## monoclinic BaO10Sc2Si3 in #11, V_O[0], 4f site (0.46, 0.14, 0.17), under O-rich conditions
DFT (r2SCAN) results
energy of formation: 5.56 eV